Simulation summary

Task: estimate the r²SCAN0 result for Y8RuSi7O28 (Cm).
Answer: unit cell volume (88 atoms) 1143 Å³

Q: What does PBEsol give for CaSeO4 (Pmn21)?
A: The unit cell volume is 171.5 Å³ and the number of atoms in the cell is 12.

Q: What does PBEsol give for HfTaGa (Ima2)?
A: The unit cell volume is 211.7 Å³ and the number of atoms in the cell is 12.

Task: estimate the SevenNet-l3i5 (machine-learned potential) result for Hf3WO8 (Immm).
Answer: unit cell volume 304.9 Å³ and number of formula units Z 2